Computed values

## TaNi<sub>6</sub>Zn [P4/mmm, No. 123]
r²SCAN results
mean Bader charge on tantalum atoms: 1.37 e
mean Bader charge on nickel atoms: -0.28 e
mean Bader charge on zinc atoms: 0.31 e

## La5Al2Sb [I4/mcm]
r²SCAN results
mean Bader charge on lanthanum atoms: 0.97 e
mean Bader charge on aluminum atoms: -1.50 e
mean Bader charge on antimony atoms: -1.84 e

## SrAgZn [Imm2]
r²SCAN results
mean Bader charge on strontium atoms: 1.34 e
mean Bader charge on silver atoms: -0.89 e
mean Bader charge on zinc atoms: -0.45 e

## Cd<sub>2</sub>As<sub>3</sub>I [C2/c, No. 15]
r2SCAN+rVV10 results
mean Bader charge on cadmium atoms: 0.63 e
mean Bader charge on arsenic atoms: -0.24 e
mean Bader charge on iodine atoms: -0.54 e

## NbCuZn [P2<sub>1</sub>/m, No. 11]
r²SCAN results
mean Bader charge on niobium atoms: 0.44 e
mean Bader charge on copper atoms: -0.21 e
mean Bader charge on zinc atoms: -0.23 e

## K2LaInI6 [R3]
r2SCAN+rVV10 results
mean Bader charge on potassium atoms: 0.84 e
mean Bader charge on lanthanum atoms: 1.89 e
mean Bader charge on indium atoms: 0.66 e
mean Bader charge on iodine atoms: -0.71 e

## Sr<sub>2</sub>Al<sub>3</sub>Si [R-3m, No. 166]
r²SCAN results
mean Bader charge on strontium atoms: 1.22 e
mean Bader charge on aluminum atoms: -0.26 e
mean Bader charge on silicon atoms: -1.66 e

## Ca<sub>2</sub>Zn<sub>2</sub>Si<sub>3</sub> [Cmcm, No. 63]
r²SCAN results
mean Bader charge on calcium atoms: 1.34 e
mean Bader charge on zinc atoms: 0.03 e
mean Bader charge on silicon atoms: -0.91 e